Computed values

V₅La₂Sb₃ (space group P4mm) | r²SCAN+rVV10 | mass density: 6.66 g/cc | decomposition energy (negative if stable): 364 meV per atom | E_coh: 4.52 eV per atom | electronic DOS g(EF): 0.56 per eV per atom
Zn₂HgO₃ (space group P2₁) | r²SCAN+rVV10 | mass density: 7.99 g/cc | decomposition energy (negative if stable): 66 meV per atom | E_coh: 3.30 eV per atom
amorphous In–Sn–Al–O (19.9 at.% In, 12 at.% Sn, 5.6 at.% Al and 62.4 at.% O) | r²SCAN+rVV10 (remark: a learned potential made the glass) | ρ: 6.360 g/cc | Young's modulus (Y): 118.857 GPa | average cation CN: 5.584 | average distance between bonded atoms: 2.083 angstrom | formation energy relative to the pure elements: -1.979 eV per atom
disodium tin hexahydroxide (space group R3̄) | r²SCAN | mass density: 3.10 g/cc | decomposition energy (negative if stable): 8 meV per atom | E_coh: 3.85 eV per atom; vs experiment: density = 3.03 g/cm³ (given as specific gravity)